Simulation summary

strontium zinc oxide (Sr2ZnO3) (Immm) | AM05 | volume per atom: 14.9 Å³/atom
Cd1 Se1 Te4 Zn4 (Imm2) | r2SCAN+rVV10 | volume per atom: 28.1 Å³/atom
indium aluminum phosphide (InAl2P3) (Immm) | PET-OMAD-S (machine-learned potential) | volume per atom: 17.4 Å³/atom
AmCm3V4O16 (C222) | DFT (r2SCAN) | volume per atom: 14.3 Å³/atom
SrCa4Ag5 intermetallic (P4/mmm), (001) biaxial strain, ε = +0.5% | PET-OMat-S (machine-learned potential) | volume per atom: 26.8 Å³/atom
La2Pd4Zn3Sn (P-4m2) | DFT (r2SCAN) | volume per atom: 20.2 Å³/atom
B4 Ga2 N5 Sb1 (P3m1) | r2SCAN+rVV10 | volume per atom: 11.0 Å³/atom
B1 Ge2 Pt4 Si1 (P21) | DFT-PBEsol | volume per atom: 14.8 Å³/atom